DFT results

BeCo₂Si₂ in P4̄c2 / r²SCAN / unit cell volume (Z = 4) 217.0 Å³
cubic double perovskite TaBiBa₂O₆ / r²SCAN / conventional cell volume (Z = 4) 638.0 Å³
C₁₄H₂₀MnN₂O₁₀ in P1̄ / r2SCAN+D3(BJ) / unit cell volume (47 atoms) 413.9 Å³ / volume per atom 8.807 Å³
MoTi₂Zr₂C₄ in Cm / GGA-PBEsol / unit cell volume (Z = 2) 219.6 Å³ / volume per atom 12.20 Å³
Zn₅Se₄S in R3m / HSE / conventional cell volume (hexagonal axes) 675.9 Å³ / number of atoms in the cell 30
Zn₂HgCd₂S₅ in Cm / PET-OMat-S (machine-learned potential) / unit cell volume 474.5 Å³ / number of atoms in the cell 20 / volume per atom 23.73 Å³
Sn₂ZnCuO₆ in R3 / GGA-PBE / volume of the conventional unit cell (hexagonal axes) 350.8 Å³ / number of formula units Z 3
InAg in P3̄m1 / GGA-PBE / cell volume V 88.16 Å³ / number of atoms in the cell 4
SnTiZn₂Na₄S₂Se₆ in Cm / MACE-MPA-0+D3(BJ) (machine-learned potential) / unit cell volume 772.3 Å³ / number of formula units Z 2
AuMo₂ in I4/mmm / PET-OMat-S (machine-learned potential) / unit cell volume 97.70 Å³ / number of formula units Z 2 / volume per atom 16.28 Å³
Pb3In2O5F2 in I4/mmm / r²SCAN / cell volume V (24 atoms) 377.9 Å³
MnLiO₂ in P2₁/c / r2SCAN+U / unit cell volume 143.2 Å³ / number of formula units Z 4
hexagonal CoMnGe / r²SCAN / unit-cell volume (6 atoms) 76.44 Å³
Ga₅Ni₂Ba in Immm / r²SCAN / unit cell volume 290.7 Å³ / number of atoms in the cell 16
Be2Mg2Se3Te in R3m / HSE / conventional cell volume (hexagonal axes) 551.0 Å³ / number of atoms in the cell 24 / volume per atom 22.96 Å³
NbAgO₄ in P1̄ / r²SCAN / cell volume 987.1 Å³ / number of formula units Z 12 / volume per atom 13.71 Å³
SrTe₂ in C2/c / PET-OMat-S (machine-learned potential) / unit cell volume 449.6 Å³ / number of atoms in the cell 12
HgPd₅Sb in P4/mmm / r²SCAN / unit-cell volume (Z = 1) 121.9 Å³ / volume per atom 17.41 Å³
MgBa₃Si₂O₈ in P3̄m1 / r²SCAN / cell volume V (Z = 1) 199.1 Å³
Zr₂CAl MAX phase / r²SCAN / cell volume 139.2 Å³ / number of atoms in the cell 8
Zr₂₅Te₄₈ in P2/m / r²SCAN / conventional cell volume 2330 Å³ / number of formula units Z 1
SrGe₃ in R3̄m / r2SCAN+rVV10 / unit cell volume (hexagonal axes) 589.4 Å³ / number of atoms in the cell 24
AuKRbP in Ama2 / PET-OMat-S (machine-learned potential) / cell volume (16 atoms) 501.5 Å³
Ga₄CuAg in P4/mmm / rev-vdW-DF2 / volume of the conventional unit cell (Z = 1) 110.5 Å³
rock-salt BaS in Fm-3m / r²SCAN / unit-cell volume 265.0 Å³ / number of atoms in the cell 8
PtFr₂F₅ in P4/mmm / PET-MAD-S 1.6 (machine-learned potential) / unit cell volume 180.1 Å³ / number of formula units Z 1
Ru₂YSi₂ in Fmmm / HSE / conventional cell volume (20 atoms) 327.7 Å³
Al₂InAs₃ in P3m1 / PET-OMat-S (machine-learned potential) / unit cell volume 305.3 Å³ / number of atoms in the cell 12
ScB2N3 in Fmm2 / r2SCAN+rVV10 / unit cell volume (24 atoms) 236.9 Å³
K₂BF₆ in Cm / PET-MAD-S 1.6 (machine-learned potential) / conventional cell volume (18 atoms) 261.4 Å³
zinc-blende ZnO / rigid-ion Morse (force field) / unit cell volume (Z = 4) 93.25 Å³ / volume per atom 11.66 Å³
BeLiRbH₄ in P2₁/m / r²SCAN / cell volume V (14 atoms) 173.3 Å³